{"compound": "Sc4In3Te", "space_group": "Cmmm", "method": "v2-sregTM", "density of states within about 0.2 eV of the Fermi energy [states/eV per atom]": 0.708}
{"compound": "Pt", "space_group": "R-3m", "system": "+2% biaxial strain in the (0001) plane", "method": "optB88-vdW", "density of states within about 0.2 eV of the Fermi energy [states/eV per atom]": 1.982, "⟨vF⟩ [10⁵ m/s]": 3.111}
{"compound": "NiPd2Fe", "space_group": "P4/mmm", "method": "LDA", "density of states within about 0.2 eV of the Fermi energy [states/eV per atom]": 0.885, "spin polarization near EF [%]": -64.65, "maximum site-projected spin moment [μB]": 3.009, "E_MAE (easy axis > 0) [meV per atom]": -0.052, "magnetocrystalline anisotropy constant K (K > 0 for an easy axis) [MJ/m³]": -0.646, "element-resolved orbital moment for the most magnetic element [μB]": 0.097}
{"compound": "Nb2VMo", "space_group": "F-43m", "system": "(110) surface, 6.7 Å film", "method": "r2SCAN", "density of states within about 0.2 eV of the Fermi energy [states/eV per atom]": 1.183}